Calculated properties

compound & case & functional & maximum PF/τ at room temperature [×10¹⁰ W/(m K² s)] & maximum PF/τ at 600 K [×10¹⁰ W/(m K² s)] & maximum PF/τ at 900 K [×10¹⁰ W/(m K² s)] \\
\hline
double perovskite barium indium tantalate & free carriers (electrons) & HSE06 + SOC & 26 & 41 & 45 \\